1. TiCu3 (Fm-3m): MACE-MPA-0 (machine-learned potential) conventional cell volume (Z = 4) 210.5 Å³
2. HfZr2Pt4Sb4 (I-42m): PET-OMAD-S (machine-learned potential) cell volume (22 atoms) 500.0 Å³, volume per atom 22.73 Å³
3. Y$_2$AgSi (Fm$\bar{3}$m): PET-OMAD-S (machine-learned potential) unit cell volume 348.3 Å³, number of atoms in the cell 16
4. CaSn$_2$Te$_3$ (P$\bar{3}$m1): HSE06 cell volume 195.9 Å³, number of atoms in the cell 6, volume per atom 32.65 Å³
5. MgTiTeO$_6$ (P4$_2$nm): r2SCAN+U cell volume 194.4 Å³, number of formula units Z 2
6. Cs$_2$CdSe$_2$O$_6$ (R$\bar{3}$m): PET-OMat-S (machine-learned potential) conventional cell volume (hexagonal axes, Z = 3) 651.1 Å³
7. NiAuAl$_2$ (R3m): HSE12s+SOC volume of the unit cell (hexagonal axes, 12 atoms) 177.1 Å³
8. Sc$_7$SiS$_5$ (Cmcm): r2SCAN volume of the conventional unit cell 960.4 Å³, number of formula units Z 4
9. Al$_2$InN$_3$ (Cmc2$_1$): PBE cell volume 292.0 Å³, number of atoms in the cell 24
10. HfSnO4 (Pnc2): r2SCANh volume of the unit cell (Z = 2) 143.6 Å³
11. Cs$_2$Ag$_3$H$_5$ (C2/m): r2SCAN volume of the conventional unit cell (Z = 2) 383.5 Å³
12. Mg$_2$IrGe (P6$_3$/mmc): r2SCAN conventional cell volume (8 atoms) 138.1 Å³
13. MgNiZrO$_4$ (P2/c): r2SCAN+U cell volume 157.2 Å³, number of atoms in the cell 14
14. CsRbCa2H6 (Fm-3m): vdW-DF volume of the conventional unit cell (40 atoms) 797.6 Å³
15. LiHf2TaN4 (P4/mmm): r2SCAN unit cell volume 85.20 Å³, number of formula units Z 1
16. Ti2Be17 (P63/mmc): r2SCAN conventional cell volume 333.3 Å³, number of formula units Z 2
17. Y$_3$Al$_4$Si$_5$ (R$\bar{3}$m): r2SCAN volume of the unit cell (hexagonal axes) 752.0 Å³, number of formula units Z 3
18. Ba$_2$PaAmO$_6$ (R$\bar{3}$m): r2SCAN conventional cell volume (hexagonal axes, Z = 3) 536.1 Å³, volume per atom 17.87 Å³
19. BaCa$_4$ (I4/m): PBEsol unit cell volume 439.0 Å³, number of formula units Z 2
20. ZnHfO$_3$ (R$\bar{3}$): r2SCAN conventional cell volume (hexagonal axes) 344.5 Å³, number of atoms in the cell 30
21. Ag2MgMnO4 (P2/m): r2SCAN+U unit cell volume (8 atoms) 94.80 Å³
22. TaAl3 (P4/mmm): OFR2 conventional cell volume 65.16 Å³, number of formula units Z 1
23. Ge4SnC3 (P3m1): OFR2 cell volume V (8 atoms) 125.3 Å³
24. Eu(PF6)Cl (P63/mmc): r2SCAN+rVV10 conventional cell volume (18 atoms) 264.1 Å³, volume per atom 14.67 Å³